DFT results

amorphous Hf0.67La0.33OxNy (N/(N+O) = 0.36) | r2SCAN+rVV10 (remark: a learned potential made the glass; this method failed its lab check; its conductivities tend to be low) | κ_AF at 600 K 0.867 W m-1 K-1
amorphous Zr0.54Hf0.38Lu0.08O1.96 | r2SCAN+rVV10 (remark: a learned potential made the glass; this method failed its lab check; its conductivities tend to be low) | κ_AF at 600 K 1.08 W m-1 K-1
amorphous Sn0.62In0.27Al0.11O1.81 | r2SCAN+rVV10 (remark: a learned potential made the glass; this method failed its lab check; its conductivities tend to be low) | κ_AF at 600 K 0.921 W m-1 K-1
amorphous Ti0.23Ta0.22Te0.55O2.11 | r2SCAN+rVV10 (remark: a learned potential made the glass; this method failed its lab check; its conductivities tend to be low) | κ_AF at 600 K 0.705 W m-1 K-1